First-principles data

At the r²SCAN level, TiTa2NbC4 in P-1 shows a cell volume of 87.63 Å³, a number of formula units Z of 1 and a volume per atom of 10.95 Å³.
At the GGA-PBEsol level, MoPt4 in I4/m, no. 87 shows a cell volume of 149.4 Å³, a number of atoms in the cell of 10 and a volume per atom of 14.94 Å³.
At the r²SCAN level, Sc2TaNbO8 in P2, no. 3 shows a cell volume of 140.7 Å³ and a number of formula units Z of 1.
At the PET-OMat-S (machine-learned potential) level, AgAu3GeSb3 in Pm-3m, no. 221 shows a cell volume (8 atoms) of 184.7 Å³.
According to GGA-PBEsol, γ-yttrium disilicate in P21/c, no. 14 has a cell volume (Z = 2) of 281.9 Å³ and a volume per atom of 12.81 Å³.
According to rev-vdW-DF2, Cl (chlorine) in P21/c, no. 14 has a cell volume of 105.3 Å³, a number of atoms in the cell of 4 and a volume per atom of 26.33 Å³.
At the GGA-PBEsol level, MgZn4Se3Te2 in R3m, no. 160 shows a cell volume (hexagonal axes) of 762.0 Å³ and a number of formula units Z of 3.
At the HISS level, Pd3PtSi8 in C2/m shows a cell volume of 372.6 Å³, a number of atoms in the cell of 24 and a volume per atom of 15.52 Å³.
At the r²SCAN level, La3Pd4Zn4 in Immm shows a cell volume (Z = 2) of 450.3 Å³.
According to r2SCAN+rVV10, La4NiSb5 in P63/mmc, no. 194 has a cell volume (Z = 2) of 612.4 Å³ and a volume per atom of 30.62 Å³.
According to r²SCAN, Ag9ZnGa2 in P4/mmm, no. 123 has a cell volume of 201.2 Å³ and a number of formula units Z of 1.
According to PET-MAD-S 1.6 (machine-learned potential), ordered TiIn0.2Al0.8 in P4/mmm, no. 123 has a cell volume (10 atoms) of 166.9 Å³.
At the GGA-PBEsol level, ordered Ga0.8Al0.2N in I-4, no. 82 shows a cell volume of 223.8 Å³, a number of atoms in the cell of 20 and a volume per atom of 11.19 Å³.
According to GGA-PBEsol, BaCaCdPAs in Cmc21 has a cell volume (Z = 4) of 533.1 Å³.
According to r²SCAN, SmBi2O4Br in P4/mmm, no. 123 has a cell volume (8 atoms) of 143.0 Å³.
At the HISS level, SnPb5Se6 in P-31m shows a cell volume (Z = 1) of 349.7 Å³.
At the PET-OMAD-S (machine-learned potential) level, KLaS2 in R-3m shows a cell volume (hexagonal axes) of 339.2 Å³ and a number of atoms in the cell of 12.
According to r²SCAN, Li5Sn in F-43m has a cell volume of 418.8 Å³, a number of atoms in the cell of 24 and a volume per atom of 17.45 Å³.
According to HISS, rock-salt gallium nitride in Fm-3m, no. 225 has a cell volume of 72.98 Å³ and a number of formula units Z of 4.
According to r²SCAN, ZrVN in P3m1 has a cell volume of 39.88 Å³ and a number of atoms in the cell of 3.
According to r2SCAN+rVV10, Co3IrTe8 in C2/m, no. 12 has a cell volume (24 atoms) of 552.5 Å³ and a volume per atom of 23.02 Å³.
At the r²SCAN level, Sr2AsBr in R-3m, no. 166 shows a cell volume (hexagonal axes) of 398.7 Å³ and a number of formula units Z of 3.
At the PET-OMat-S (machine-learned potential) level, Ag2TaSbO6 in R-3, no. 148 shows a cell volume (hexagonal axes, 30 atoms) of 370.3 Å³.
According to PET-OMat-S (machine-learned potential), B20 manganese monosilicide has a cell volume (Z = 4) of 92.44 Å³.
According to HSE06+D3(BJ), NbSeS4 in C2/c, no. 15 has a cell volume (24 atoms) of 511.5 Å³.
At the r²SCAN level, Ga3PAs2 in P63mc shows a cell volume of 262.7 Å³ and a number of atoms in the cell of 12.
According to r²SCAN, ScHfSi2 in Amm2, no. 38 has a cell volume (8 atoms) of 139.0 Å³ and a volume per atom of 17.38 Å³.
At the r2SCAN+rVV10 level, TlTe2 in P4/mmm, no. 123 shows a cell volume of 109.4 Å³ and a number of atoms in the cell of 3.
According to r²SCAN, TiMo4 in R-3m has a cell volume (hexagonal axes) of 242.8 Å³ and a number of atoms in the cell of 15.
According to SevenNet-l3i5+D3(BJ) (machine-learned potential), half-Heusler TiIrAs in F-43m has a cell volume of 205.9 Å³ and a number of formula units Z of 4.
At the HSE level, CuZn2AlS4 in I-4, no. 82 shows a cell volume (16 atoms) of 308.8 Å³ and a volume per atom of 19.30 Å³.
At the MACE-MPA-0 (machine-learned potential) level, Fe4Co in Fmmm shows a cell volume of 235.4 Å³, a number of atoms in the cell of 20 and a volume per atom of 11.77 Å³.